Task: estimate the r²SCAN result for Y3CoGa3Sn2 in P-62m.
Answer: interband ε2 (0.5 eV) 15, interband ε2 (0.75 eV) 18, interband ε2 (1 eV) 21, interband ε2 (1.25 eV) 21, interband ε2 (1.5 eV) 25 and interband ε2 (2 eV) 25

Q: What does r2SCAN+U shifted to the HSE06 gap give for Ag2MnTeO6 in R3?
A: The refractive index at long wavelengths is 2.32, the electronic permittivity is 5.38, the refractive index at 589 nm is 2.53, the birefringence at long wavelengths is 0.035, the birefringence at 589 nm is 0.037 and the onset of direct absorption at 1 per μm is 2.71 eV.

Task: estimate the r2SCAN with HSE06 band edges result for a Zr_Nd center in beta-RbNdMo2O8 (remark: further charges may be stable).
Answer: unpaired electrons outside 4f shells (charge +1) 0.00 and unpaired electrons outside 4f shells (charge 0) 1

Q: What does LDA give for Ti2VCN2 in I4/mmm?
A: The density of states within about 0.2 eV of the Fermi level is 0.390 states/eV per atom.

Task: estimate the r²SCAN result for PuAs in Pm-3m.
Answer: band centre from the Fermi level (filled shells, As 4p) -2.45 eV

Q: What does r²SCAN give for La2CuAuAl6 in P4mm?
A: The states at Fermi level with spin-orbit coupling is 0.25 per eV per atom.

Task: estimate the r2SCAN+rVV10 result for RbK2TeF in P4/mmm.
Answer: nearest neighbours (K–F) 2.64 Å, nearest neighbours (Rb–F) 2.69 Å and nearest neighbours (Rb–Te) 3.73 Å

Task: estimate the r2SCAN+rVV10 shifted to the HSE06 gap result for RbCu2Sc3Te6 in C2/m.
Answer: calculated onset above band gap 0.50 eV, onset of direct absorption at 10 per μm 1.76 eV, direct absorption at 589 nm 25 per μm and efficiency of an ideal solar cell 0.5 μm thick by direct absorption 13.8 %

Q: What does r²SCAN give for shannonite (Pb2O(CO3))?
A: The bulk over shear modulus is 1.41, the longitudinal sound speed is 2.45 km/s, the transverse sound speed is 1.48 km/s, the mean sound speed is 1.64 km/s, the Debye temperature is 193 K and the minimum lattice thermal conductivity is 0.47 W/(m K).

Task: estimate the r²SCAN result for La4Ir8P7 in P21/m.
Answer: plasma frequency 1.83 eV, rms Fermi velocity 2.53 ×10⁵ m/s, resistivity times mean free path 40.6 ×10⁻¹⁶ Ω m², lowest plasma frequency 1.19 eV, highest plasma frequency 2.57 eV and resistivity times mean free path along best axis 22.0 ×10⁻¹⁶ Ω m²

Task: estimate the r²SCAN result for the AlP(001)–Sn interface.
Answer: interface energy 0.68 J/m²

Q: What does r²SCAN give for NaSbSeS in R3m?
A: The mean Bader charge (Na) is 0.86 e, the mean Bader charge (Sb) is 1.19 e, the mean Bader charge (Se) is -0.95 e and the mean Bader charge (S) is -1.09 e.

Q: What does r2SCAN+rVV10 give for the tetragonal AgInSe2(101)/tetragonal HgCdTe2(100) [zincblende (110)] interface?
A: The work of separation is 0.53 J/m², the shortest distance across is 2.70 Å and the interface dipole is 0.40 eV.

Measurements on Mn3O4 (body-centred tetragonal, I41/amd) find a saturation moment per atom of 0.264 μB.
Task: estimate the r2SCAN+U result for Mn3O4 in C2/m.
Answer: magnetic moment 0.00 μB/atom

Task: estimate the r2SCAN with HSE06 band edges result for a Mo_As center in cristobalite-type BAsO4 (at the defect's most favorable μ limit).
Answer: formation energy with Fermi level at valence band top (charge +1) -2.24 eV, formation energy with Fermi level at valence band top (charge 0) 1.66 eV, formation energy with Fermi level at valence band top (charge -1) 6.31 eV and formation energy with Fermi level at valence band top (charge -2) 11.97 eV

Task: estimate the r2SCAN+rVV10 result for the (110) facet of B2 TaMo.
Answer: work function 4.77 eV